Calculated properties

Formula & Symmetry & Functional & Result \\
\hline
MnFeSe$_{2}$I & #2 & r²SCAN+rVV10 & unit cell volume (Z = 8) 985.6 Å³; volume per atom 24.64 Å³ \\
AuSn$_{2}$P$_{2}$ & #166 & r²SCAN & unit cell volume (hexagonal axes) 342.1 Å³; number of atoms in the cell 15 \\
Ca$_{3}$ZnZr$_{2}$Ti$_{2}$O$_{12}$ & #77 & r²SCAN & unit-cell volume 468.8 Å³; number of atoms in the cell 40 \\
rock-salt chromium(III) nitride & - & MACE-MPA-0 (a learned potential that was trained on PBE), at its own relaxed structure and not DFT's & unit cell volume (Z = 4) 69.28 Å³ \\
Fe2Au & I4/mmm & r²SCAN & unit-cell volume 250.2 Å³; number of atoms in the cell 18; volume per atom 13.90 Å³ \\
Ag2GeO3 & Cmc21 & PBEsol & conventional cell volume 335.4 Å³; number of atoms in the cell 24; volume per atom 13.97 Å³ \\
Ti$_{3}$Ir$_{2}$Ge$_{3}$ & #189 & r²SCAN & unit cell volume (8 atoms) 126.5 Å³; volume per atom 15.81 Å³ \\
Zr$_{3}$Ti$_{2}$Si$_{3}$ & #62 & r²SCAN & conventional cell volume (32 atoms) 576.3 Å³ \\
Sc$_{2}$ZrCo$_{3}$ & #123 & HSE06 & volume of the conventional unit cell (6 atoms) 99.84 Å³ \\
Na$_{6}$H$_{4}$ClF & #12 & PET-MAD-S 1.6 (machine-learned potential) & unit-cell volume (24 atoms) 364.5 Å³; volume per atom 15.19 Å³ \\
Ba$_{3}$Be$_{3}$AsP$_{2}$H$_{3}$ & #146 & PET-OMAD-S (machine-learned potential) & cell volume (hexagonal axes) 617.4 Å³; number of formula units Z 3 \\
Mn$_{4}$Ir$_{2}$H$_{11}$ & #1 & r²SCAN & unit cell volume 143.5 Å³; number of atoms in the cell 17 \\